{"compound": "Mg3Pt12Si", "space_group": "P4/mmm", "method": "r2SCAN", "L*": 84, "CIELAB a*": -1, "CIE 1976 b* coordinate": 1, "C* value in CIELAB color space": 2}
{"compound": "Ag8Zn2In", "space_group": "C2/m", "method": "r2SCAN", "L*": 90, "CIELAB a*": 4, "CIE 1976 b* coordinate": 7, "C* value in CIELAB color space": 8}
{"compound": "Sc2HfIr2", "space_group": "P-3m1", "method": "r2SCAN", "L*": 77, "CIELAB a*": -2, "CIE 1976 b* coordinate": 2, "C* value in CIELAB color space": 3}
{"compound": "Nb4Mo3Ir", "space_group": "Pmmm", "method": "r2SCAN", "L*": 84, "CIELAB a*": 1, "CIE 1976 b* coordinate": 7, "C* value in CIELAB color space": 7}
{"compound": "HfTaV4", "space_group": "F-43m", "method": "r2SCAN", "L*": 84, "CIELAB a*": -4, "CIE 1976 b* coordinate": 1, "C* value in CIELAB color space": 4}
{"compound": "ZrNi2Ge3", "space_group": "I4/mmm", "method": "r2SCAN", "L*": 78, "CIELAB a*": 3, "CIE 1976 b* coordinate": -1, "C* value in CIELAB color space": 3}
{"compound": "tetragonal calcium disilicide", "method": "r2SCAN", "L*": 72, "CIELAB a*": 10, "CIE 1976 b* coordinate": 4, "C* value in CIELAB color space": 11}
{"compound": "Sc3Pt4In", "space_group": "Pmma", "method": "r2SCAN", "L*": 74, "CIELAB a*": 11, "CIE 1976 b* coordinate": 24, "C* value in CIELAB color space": 26}
{"compound": "LaAu2GaAl", "space_group": "P4/nmm", "method": "r2SCAN", "L*": 78, "CIELAB a*": -4, "CIE 1976 b* coordinate": 3, "C* value in CIELAB color space": 5}
{"compound": "MgAgGa4", "space_group": "P2/m", "method": "r2SCAN", "L*": 92, "CIELAB a*": 0.00, "CIE 1976 b* coordinate": -1, "C* value in CIELAB color space": 1}
{"compound": "Ta4BTe5", "space_group": "C2/m", "method": "r2SCAN", "L*": 69, "CIELAB a*": 1, "CIE 1976 b* coordinate": 1, "C* value in CIELAB color space": 2}
{"compound": "HfRhAl", "space_group": "P-62m", "method": "r2SCAN", "L*": 77, "CIELAB a*": -2, "CIE 1976 b* coordinate": -3, "C* value in CIELAB color space": 3}